Simulation summary

RuAl3 (Pmmn)
functional: PBEsol+DMFT
γ_el: 6.552 mJ/(mol K²)

Ru2IrSi3 (P4/mmm), (101) surface plane, film thickness 5.6 Å
functional: PBEsol+DMFT
γ_el: 8.472 mJ/(mol K²)